Within r2SCAN+rVV10, the (110) surface of Zr2Sc2O7 (C2/m) (film 10.6 angstroms in thickness) is found to have a surface electron affinity of 2.6 eV.
The (310) surface of cubic CsGeBr3 (Pm-3m) (ending in half a plane of Br over CsGeBr, from the bulk band edges) was studied in DFT-HSE06, where its surface electron affinity equals 3.6 eV.
The (10-1) surface of K2PaF7 (potassium heptafluoroprotactinate(V)) (C2/c) (outermost layer F, subsurface K, from the bulk band edges) was studied in DFT-r2SCAN, where its surface electron affinity equals 3.7 eV.
The (100) surface of HfGd2O5 (Cmcm) (outermost layer HfGd2O5, subsurface HfGd2O5, from the bulk band edges) was studied in DFT-r2SCAN, where its surface electron affinity equals 1.1 eV.
Within r2SCAN+rVV10, the (001) surface of ZnCdMg2Se4 (I-42m) (outermost layer half a layer of Mg, subsurface 2 Se, from the bulk band edges) is found to have a surface electron affinity of 5.2 eV.
The (110) surface of Rb3BP2 (C2/c) (outermost layer RbP, subsurface Rb, from the bulk band edges) was studied in DFT-HSE06, where its surface electron affinity equals 0.8 eV.
The (110) surface of Nb2Ba2O7 (C2/m) (film 6.2 angstroms in thickness) was studied in DFT-HSE06, where its surface electron affinity equals 1.7 eV.
The (101) surface of FePdTeO6 (P42nm) (ending in O over Te, O and O, from the bulk band edges) was studied in DFT-HSE06, where its surface electron affinity equals 4.9 eV.